First-principles data

Formula, Space group, System, Functional, Remark, Result
La5O2NS4, C2/m, electrons, r2SCAN + spin-orbit coupling, -, Seebeck coefficient at 600 K (doping 1e+18 per cm³) -637 μV/K; Seebeck coefficient at 600 K (doping 1e+19 per cm³) -439 μV/K; Seebeck coefficient at 600 K (doping 1e+20 per cm³) -247 μV/K; Seebeck coefficient at 600 K (doping 1e+21 per cm³) -82 μV/K
Y3GaC, "Pm-3m, #221", electrons as charge carriers, HSE06 + spin-orbit coupling, -, Seebeck coefficient at 600 K (doping 1e+18 per cm³) -25 μV/K; Seebeck coefficient at 600 K (doping 1e+19 per cm³) -28 μV/K; Seebeck coefficient at 600 K (doping 1e+20 per cm³) -49 μV/K; Seebeck coefficient at 600 K (doping 1e+21 per cm³) -59 μV/K
CaZnSi2O6 clinopyroxene, -, p-type conduction, r2SCAN + spin-orbit coupling, -, Seebeck coefficient at 600 K (doping 1e+18 per cm³) 800 μV/K; Seebeck coefficient at 600 K (doping 1e+19 per cm³) 602 μV/K; Seebeck coefficient at 600 K (doping 1e+20 per cm³) 404 μV/K; Seebeck coefficient at 600 K (doping 1e+21 per cm³) 213 μV/K
tellurium dioxide, "P-1, #2", p-type conduction, r2SCAN + spin-orbit coupling, -, Seebeck coefficient at 600 K (doping 1e+18 per cm³) 762 μV/K; Seebeck coefficient at 600 K (doping 1e+19 per cm³) 564 μV/K; Seebeck coefficient at 600 K (doping 1e+20 per cm³) 365 μV/K; Seebeck coefficient at 600 K (doping 1e+21 per cm³) 164 μV/K
Rb3IO5, "Cmcm, #63", electrons as charge carriers, HSE06 + spin-orbit coupling, -, Seebeck coefficient at 600 K (doping 1e+18 per cm³) -508 μV/K; Seebeck coefficient at 600 K (doping 1e+19 per cm³) -312 μV/K; Seebeck coefficient at 600 K (doping 1e+20 per cm³) -136 μV/K
Y2ZrO5, "Pnma, #62", p-type conduction, r2SCAN + spin-orbit coupling, -, Seebeck coefficient at 600 K (doping 1e+18 per cm³) 689 μV/K; Seebeck coefficient at 600 K (doping 1e+19 per cm³) 492 μV/K; Seebeck coefficient at 600 K (doping 1e+20 per cm³) 302 μV/K; Seebeck coefficient at 600 K (doping 1e+21 per cm³) 144 μV/K
BaZnTiSe4, "P4/nbm, #125", p-type conduction, HSE06 + spin-orbit coupling, -, Seebeck coefficient at 600 K (doping 1e+18 per cm³) 636 μV/K; Seebeck coefficient at 600 K (doping 1e+19 per cm³) 438 μV/K; Seebeck coefficient at 600 K (doping 1e+20 per cm³) 245 μV/K; Seebeck coefficient at 600 K (doping 1e+21 per cm³) 84 μV/K
brushite (CaHPO4·2H2O), -, p-type conduction, HSE06 + spin-orbit coupling, "The holes are so heavy that they may hop rather than move in bands, which the calculation assumes", Seebeck coefficient at 600 K (doping 1e+18 per cm³) 827 μV/K; Seebeck coefficient at 600 K (doping 1e+19 per cm³) 629 μV/K; Seebeck coefficient at 600 K (doping 1e+20 per cm³) 430 μV/K; Seebeck coefficient at 600 K (doping 1e+21 per cm³) 229 μV/K
Ca2Hf3O8, "C2/m, #12", electrons as charge carriers, r2SCAN + spin-orbit coupling, -, Seebeck coefficient at 600 K (doping 1e+18 per cm³) -612 μV/K; Seebeck coefficient at 600 K (doping 1e+19 per cm³) -414 μV/K; Seebeck coefficient at 600 K (doping 1e+20 per cm³) -226 μV/K; Seebeck coefficient at 600 K (doping 1e+21 per cm³) -99 μV/K
AgSnAsTe3, P21/m, holes, r2SCAN + spin-orbit coupling, "The undoped crystal's own electrons and holes change the coefficient by 10 μV/K or more up to 10¹⁹ per cm³ at 600 K and up to 10²⁰ at 900 K, and the second set's often at heavier doping and lower temperature too. Those values, of which some even have their sign reversed, hang on the gap, and on giving electrons and holes the same relaxation time. r2SCAN usually makes a gap too narrow. HSE06 gives these bands a gap of 0.54 eV", Seebeck coefficient at 600 K (doping 1e+18 per cm³) -53 μV/K; Seebeck coefficient at 600 K (doping 1e+19 per cm³) 258 μV/K; Seebeck coefficient at 600 K (doping 1e+20 per cm³) 242 μV/K; Seebeck coefficient at 600 K (doping 1e+21 per cm³) 72 μV/K
Hg2Ge2AsP3, "C2, #5", electrons as charge carriers, r2SCAN + spin-orbit coupling, "The undoped crystal's own electrons and holes change the coefficient by 10 μV/K or more up to 10¹⁸ per cm³ at 600 K and up to 10¹⁸ at 900 K, and the second set's often at heavier doping and lower temperature too. Those values hang on the gap, and on giving electrons and holes the same relaxation time. r2SCAN usually makes a gap too narrow. HSE06 gives these bands a gap of 0.49 eV", Seebeck coefficient at 600 K (doping 1e+18 per cm³) -109 μV/K; Seebeck coefficient at 600 K (doping 1e+19 per cm³) -69 μV/K
Ba2CaO3, P-3m1, holes, HSE06 + spin-orbit coupling, -, Seebeck coefficient at 600 K (doping 1e+18 per cm³) 829 μV/K; Seebeck coefficient at 600 K (doping 1e+19 per cm³) 631 μV/K; Seebeck coefficient at 600 K (doping 1e+20 per cm³) 433 μV/K; Seebeck coefficient at 600 K (doping 1e+21 per cm³) 240 μV/K
zirconium tungstate, "P-3m1, #164", electrons as charge carriers, HSE06 + spin-orbit coupling, -, Seebeck coefficient at 600 K (doping 1e+18 per cm³) -634 μV/K; Seebeck coefficient at 600 K (doping 1e+19 per cm³) -436 μV/K; Seebeck coefficient at 600 K (doping 1e+20 per cm³) -250 μV/K; Seebeck coefficient at 600 K (doping 1e+21 per cm³) -106 μV/K
Li3LaBi2, "P-3m1, #164", electrons as charge carriers, r2SCAN + spin-orbit coupling, "The undoped crystal's own electrons and holes change the coefficient by 10 μV/K or more up to 10¹⁹ per cm³ at 300 K, up to 10²⁰ at 600 K and up to 10²⁰ at 900 K, and the second set's often at heavier doping and lower temperature too. Those values hang on the overlap, and on giving electrons and holes the same relaxation time. r2SCAN can close a real gap. HSE06 gives these bands no gap", Seebeck coefficient at 600 K (doping 1e+18 per cm³) -18 μV/K; Seebeck coefficient at 600 K (doping 1e+19 per cm³) -36 μV/K; Seebeck coefficient at 600 K (doping 1e+20 per cm³) -134 μV/K; Seebeck coefficient at 600 K (doping 1e+21 per cm³) -86 μV/K
sulvanite Cu3VS4, "P-43m, #215", electrons as charge carriers, r2SCAN + spin-orbit coupling, "The undoped crystal's own electrons and holes change the coefficient by 10 μV/K or more up to 10¹⁹ per cm³ at 900 K, and the second set's often at heavier doping and lower temperature too. Those values hang on the gap, and on giving electrons and holes the same relaxation time. r2SCAN usually makes a gap too narrow. HSE06 gives these bands a gap of 2.01 eV", Seebeck coefficient at 600 K (doping 1e+18 per cm³) -773 μV/K; Seebeck coefficient at 600 K (doping 1e+19 per cm³) -574 μV/K; Seebeck coefficient at 600 K (doping 1e+20 per cm³) -377 μV/K; Seebeck coefficient at 600 K (doping 1e+21 per cm³) -188 μV/K
ordered Sr0.75Ca0.25S, "Cmmm, #65", electrons as charge carriers, r2SCAN + spin-orbit coupling, -, Seebeck coefficient at 600 K (doping 1e+18 per cm³) -590 μV/K; Seebeck coefficient at 600 K (doping 1e+19 per cm³) -392 μV/K; Seebeck coefficient at 600 K (doping 1e+20 per cm³) -203 μV/K; Seebeck coefficient at 600 K (doping 1e+21 per cm³) -65 μV/K